Simulation summary

Cmcm NiB(010) on Pnna GeAsSe(001) by r2SCAN+rVV10 (remark: this method failed a lab check: work of separation) => work of separation 0.523 J/m²
beta-HgI2 by r2SCAN+rVV10 => nearest neighbours (Hg–I) 2.66 Å